DFT results

[r2SCAN meta-GGA] Hf2P (Pnnm): shear elastic modulus = 83.8 GPa, Young's modulus (Y) = 213 GPa, transverse contraction ratio = 0.27, density ρ = 11.7 g/cm3, bulk modulus (K) = 155 GPa, universal elastic anisotropy (AU) = 0.32
[r2SCAN meta-GGA] LaMgGe (P4/nmm, tetragonal): Ge 4p electron count per atom (filled states) = 3.6, mean energy of the filled germanium 4p states measured from the Fermi level = -2.56 eV
[r²SCAN+SOC] TmAuSn (F-43m) (remark: The undoped crystal's own electrons and holes change the coefficient by 10 μV/K or more up to 10²⁰ per cm³ at 300 K, up to 10²⁰ at 600 K and up to 10²⁰ at 900 K, and the second set's often at heavier doping and lower temperature too. Those values, of which some even have their sign reversed, hang on the overlap, and on giving electrons and holes the same relaxation time. r2SCAN can close a real gap. In the DFT code and without spin-orbit coupling, HSE06 gives these bands a gap of 0.19 eV): 300 K conductivity-to-relaxation-time ratio (undoped) = 6.6 ×10¹⁸ per Ω m s, 600 K conductivity-to-relaxation-time ratio (undoped) = 11 ×10¹⁸ per Ω m s, 900 K conductivity-to-relaxation-time ratio (undoped) = 17 ×10¹⁸ per Ω m s
[DFT (PBEsol)] CrIrGa2 (Fm-3m, cubic), (110) surface plane, 10.7 Å film: specific surface energy = 1.37 J/m²
[HSE06 hybrid DFT] Zn2InPN4 (Pmn21, orthorhombic), inner-shell 2p3/2 electrons of P atoms: binding energy relative to the valence band maximum = 130.27 eV
[LDA (VWN)] FePt2Hg (P4/mmm): magnetization M = 0.89 μB per atom
[r2SCAN meta-GGA] Th3Pt5 (P-62m, hexagonal): cell volume per atom = 22.0 A^3/atom
[r²SCAN+rVV10] Ag(001) deposited on β-NaFeO2-type MgSiN2(010) (remark: this method failed its lab check): interface separation energy = 0.97 J/m², work of adhesion (lesser of the work of separation and twice the metal surface energy) = 0.97 J/m², wetting angle = 104 deg
[r2SCAN meta-GGA] BaPt5Sn2 (Immm, orthorhombic): Drude plasma frequency = 3.77 eV, vF,rms = 4.39 ×10⁵ m/s, interconnect figure of merit ρλ = 17.1 ×10⁻¹⁶ Ω m², ωp,min = 3.33 eV, highest plasma frequency ωp in any direction = 4.39 eV, resistivity–mean free path product along the best axis = 12.9 ×10⁻¹⁶ Ω m²
[DFT (PBEsol)] SrCaZnP2 (Cmc21, orthorhombic): calculated Eg = 0.72 eV
[r²SCAN+rVV10] Rb2Ge2O3 (R-3m, rhombohedral): bulk modulus K = 38 GPa
[r²SCAN+rVV10] Ba3La5Ga12 (R-3m, rhombohedral): ΔEf = -0.70 eV atom⁻¹
[AM05] LiSrBi (Pnma, orthorhombic), neutral Bi on the Sr site (Bi_Sr), 24-atom cell: calculated electronic gap between occupied and empty levels = 0.000 eV
[r2SCAN meta-GGA] příbramite (copper antimony diselenide), neutral Cu monovacancy (V_Cu): total magnetic moment change ΔM upon vacancy formation = 0.00 μB
[r2SCAN meta-GGA] tricalcium divanadate (Ca3V2O8) (C2/m, monoclinic): principal EFG component Vzz at the V site = 1.49 ×10²¹ V/m², V quadrupolar asymmetry parameter ηQ = 0.29, magnitude of CQ(V) = 1.88 MHz, frequency of the uppermost V NQR line = 0.399 MHz
[r2SCAN meta-GGA] TiTa2N4 (R-3m): density ρ = 10.93 g/cm3, crystal binding energy relative to isolated atoms = 6.90 eV atom⁻¹, DOS at EF = 0.21 per eV per atom
[GW (G₀W₀@r²SCAN)] ZrIrBi (F-43m, cubic), start: r²SCAN: calculated Eg = 0.76 eV
[PBE0] Ba5(BO3)3Br (C2221, orthorhombic): ΔEf = -2.89 eV atom⁻¹
[PET-MAD-S 1.6 (machine-learned potential)] Ti2WP2 (P4/mbm, tetragonal): min. optical phonon freq. at Γ (imag. as negative) = 119.3 cm-1
[r²SCAN+D3(BJ)] AsS2 (C2/m, monoclinic): calculated Eg (direct) = 1.702 eV
[r²SCAN+rVV10] cubic YIr2(110)/cubic PbSe(110): smallest cross-interface atomic separation = 2.47 Å
[r2SCAN meta-GGA] IrPd2In4 (I4/mmm, tetragonal): Drude plasma frequency = 6.00 eV, vF,rms = 6.91 ×10⁵ m/s, interconnect figure of merit ρλ = 10.4 ×10⁻¹⁶ Ω m², ωp,min = 5.88 eV, highest plasma frequency ωp in any direction = 6.24 eV, resistivity–mean free path product along the best axis = 10.2 ×10⁻¹⁶ Ω m²
[r²SCAN+rVV10] Ba2YS3 (C2/m, monoclinic): ΔEf = -2.37 eV atom⁻¹
[r2SCAN meta-GGA] ScZr2Al3 (Imma, orthorhombic): C11 = 160 GPa, C12 = 79.9 GPa, C13 = 58.6 GPa, C22 = 133 GPa, C23 = 79.4 GPa, C33 = 163 GPa